First-principles data

1. monoclinic BaCd(SO₄)₂ [C2/m]: HSE06 volume of the conventional unit cell 372.2 Å³, number of formula units Z 2